DFT results

Formula  Symmetry  Method  Volume of the unit cell (22 atoms) [Å³]
Mo6Nb2W3  No. 12  DFT-PBEsol  346.4